First-principles data

CaZn2As2 (P-3m1), Al on Zn's site
functional: HSE06
(+1/0) level relative to the valence band maximum: 1.28 eV
(+1/0) level's depth below the conduction band minimum: 0.00 eV

ordered Mg0.5Zn0.5O (001) (I41/amd), 8.5 Å film
functional: HSEsol
surface electron affinity (EA): 2.6 eV

C18H15AgN4O4 (P-1), holes
functional: HSE06+SOC
remark: The holes are so heavy that they may hop rather than move in bands, which the calculation assumes
S (900 K, doping 1e+18 cm⁻³): 733 uV/K
S (900 K, doping 1e+19 cm⁻³): 535 uV/K
S (900 K, doping 1e+20 cm⁻³): 335 uV/K
S (900 K, doping 1e+21 cm⁻³): 126 uV/K

hafnium carbide Hf3C2 (R-3m)
functional: r2SCAN
real permittivity ε′ at 633 nm: 7.8
imaginary part of the dielectric function at 633 nm: 14

SrAuO2 (Pmma)
functional: r2SCAN
bare intraband plasma frequency ħω_p: 4.27 eV
smallest principal value of unscreened ħω_p: 0.40 eV
lowest volume plasmon energy Ep: 4.23 eV
interband threshold energy Eib: 1.88 eV
photon-energy span of the clear window above the plasmon: 0.00 eV
solar absorptance αs (opaque): 60 %

Ac-Hg compound Ac2Hg5 (Cmcm)
functional: r²SCAN, for the best-conducting or the mean polarisation
remark: above a zero of ε1 at 6.98 eV that is too damped to count
lowest plasmon energy for the most conductive or the average polarisation: 9.07 eV

Ag3AsSe4 (I-42m), electron transport
functional: r²SCAN+SOC
remark: The undoped crystal's own electrons and holes change the coefficient by 10 μV/K or more up to 10¹⁸ per cm³ at 300 K, up to 10¹⁹ at 600 K and up to 10²⁰ at 900 K, and the second set's often at heavier doping and lower temperature too. Those values hang on the gap, and on giving electrons and holes the same relaxation time. r2SCAN usually makes a gap too narrow. HSE06 gives these bands a gap of 0.56 eV
highest power factor normalised by the relaxation time at 600 K with a Seebeck coefficient of magnitude no less than 100 microvolts per K: 13 ×10¹⁰ W/(m K² s)

Rb2ThAu2Te4 (C2/m)
functional: r2SCAN
remark: doubtful
static εr: 12

rubidium potassium gold arsenide RbKAuAs (Ama2), zinc substituting for gold, 1 in 8
functional: r2SCAN
remark: doubtful
ΔE_sub: 1.2 eV

potassium zirconium tantalum oxide K2ZrTaO6 (Fm-3m)
functional: PBEsol
VRH Poisson's ratio: 0.263
speed of sound (longitudinal, polycrystalline): 7.306 km s⁻¹
transverse wave speed cT in a polycrystalline solid: 4.145 km s⁻¹
Debye temperature from elastic constants: 575.5 K

manganese aluminum boride Mn3AlB4 (Pmmm), double counting: fixed, bands: pbesol, kelvin: 600
functional: PBEsol+DMFT at 600 K with a fixed double counting
percentage of magnetic-ion-derived states at the poorer edge of the DMFT gap Eg, reported as 0 if Eg is zero or set by a wide band: 0.00 %

monoclinic GaAlO3
functional: r2SCAN
highest lattice vibrational frequency: 851 cm^-1
maximum longitudinal phonon frequency at the Gamma point: 851 cm^-1
mean phonon frequency: 446 cm^-1
ΘD from the first moment of the phonon DOS: 856 K
maximum phonon gap width Δω_max: 0 cm^-1
zero-point energy: 83.0 meV atom⁻¹

lead tin telluride PbSnTe2 (R3m)
functional: revPBE0
volume per atom: 36 Å³/atom

HfZrSi2O8 (P-42m)
functional: r2SCAN
theoretical minimum direct band gap: 3.281 eV

ordered Sn0.25Si0.75 (P3m1)
functional: r2SCAN
unit-cell parameter a: 4.029 Å
lattice parameter c: 13.38 Å

Sc-Nb-Fe-Zn compound Sc3Nb2Fe8Zn2 (I-4), (100) face
functional: r2SCAN
surface energy γ: 2.1 J m⁻²